Calculated properties

Fr2SiCl6 [No. 225]
functional: r2SCAN+rVV10
crystal density: 4.21 g/cm^3
signed distance to the hull of all other phases (positive above): -12 meV atom⁻¹